Computed values

Compound; Symmetry; Case; Theory; Remark; Result
MnNiIrAl; F-43m; -; r²SCAN; -; "average Bader volume per Mn atom 9.9 Å³; average Bader volume per Ni atom 13.3 Å³; average Bader volume per Ir atom 23.9 Å³; average Bader volume per Al atom 5.2 Å³"
BaGaO(BO3); Pccn; -; HSE06; -; "calculated min. direct gap 5.77 eV; calculated band gap with SOC 5.78 eV"
Ni6ZnB2; Immm; -; r²SCAN; -; "reflectivity for light of wavelength 450 nm 56 %; reflectivity for light of wavelength 550 nm 61 %; reflectivity for light of wavelength 633 nm 61 %; reflectivity for light of wavelength 650 nm 62 %"
C10H10BrNS; P-1; -; r2SCAN with spin–orbit coupling; -; "valence-band spin splitting 0.00 meV; α (VB spin splitting) 0.00 eV Å; conduction-band spin splitting 0.00 meV; conduction band spin splitting parameter αc 0.00 eV Å"
gamma-MnO(OH); -; -; GW (G0W0 from r2SCAN); -; calculated VBM–CBM gap 2.7 eV
MgCd7Te8; F-43m; -; r2SCAN+rVV10; -; specific heat capacity at 300 K 0.212 J/(g K)
Ca2FeO4; Cmce; -; r2SCAN+U; -; cell volume per atom 12 A^3/atom
IZO glass (In:Zn = 79:21); -; -; r2SCAN with HSE06's shift; a learned potential made the glass; n at 633 nm 2.167
In2NpCl6; P42/mnm; -; r2SCAN+rVV10; -; "mn* parallel to the (001) plane 23 m₀; effective mass of electrons along the crystallographic c axis 23 m₀"
Ti4NbRu; C2/m; -; r²SCAN; -; ΔEf -0.2 eV atom⁻¹
CuAu5; P-62m; -; r²SCAN; -; "average Bader volume per Cu atom 11.7 Å³; average Bader volume per Au atom 17.7 Å³"
GaVO4; I-4; holes; HSE06 with spin–orbit coupling; The holes are so heavy that they may hop rather than move in bands, which the calculation assumes; "max. power factor/τ (T = 300 K) 20 ×10¹⁰ W/(m K² s); max. power factor/τ (T = 600 K) 22 ×10¹⁰ W/(m K² s); max. power factor/τ (T = 900 K) 20 ×10¹⁰ W/(m K² s)"
K4BeAsP; R3m; -; mTASK; doubtful; hole effective mass (harmonic mean over directions) 5.237 m₀
CdP2; Pna21; electrons; r2SCAN with spin–orbit coupling; -; "Seebeck coefficient at 600 K and a carrier concentration of 1e+18 cm⁻³ -636 μV/K; Seebeck coefficient at 600 K and a carrier concentration of 1e+19 cm⁻³ -438 μV/K; Seebeck coefficient at 600 K and a carrier concentration of 1e+20 cm⁻³ -247 μV/K; Seebeck coefficient at 600 K and a carrier concentration of 1e+21 cm⁻³ -84 μV/K"
LiSnAs; R-3m; (10-11) slab, 3.6 Å film; PET-OMat-S (machine-learned potential); -; γ_surf 0.4 J/m²
Mg2VN3; Cmc21; -; r²SCAN; -; "pressure derivative of the band gap -0.9 meV/GPa; calculated volume deformation potential of the band gap aV 0.12 eV; calculated change in the smallest direct energy gap per unit volumetric strain -1.12 eV; bulk modulus −V(∂P/∂V) 129 GPa"